r2SCAN run on BaNd₂CoS₅ (I4/mcm, #140) finished: conventional cell volume = 839.9 Å³, number of formula units Z = 4
MACE-MPA-0 (machine-learned potential) run on CePb2TaO6 (R3) finished: unit cell volume (hexagonal axes) = 490.3 Å³, number of formula units Z = 3, volume per atom = 16.34 Å³
r2SCAN run on Au₅BO₄ (P1̄, #2) finished: unit cell volume = 1178 Å³, number of atoms in the cell = 80
PBEsol run on Ba2UZnO6 (Fm-3m) finished: unit cell volume (40 atoms) = 581.5 Å³, volume per atom = 14.54 Å³
r2SCAN run on Zn₅Se₄Te (R3m, #160) finished: conventional cell volume (hexagonal axes) = 716.0 Å³, number of atoms in the cell = 30
HSEsol run on rhombohedral perovskite LaCuO₃ finished: cell volume (hexagonal axes, 30 atoms) = 332.0 Å³, volume per atom = 11.07 Å³
GFN1-xTB (tight binding) run on Mo₂S₃Se (P3m1, #156) (remark: doubtful: it relaxed to a cell whose proportions differ from the given one's by over 8%) finished: cell volume V = 110.7 Å³, number of formula units Z = 1
r2SCAN run on Zr2TiRh3 (Immm) finished: unit-cell volume (12 atoms) = 203.8 Å³, volume per atom = 16.98 Å³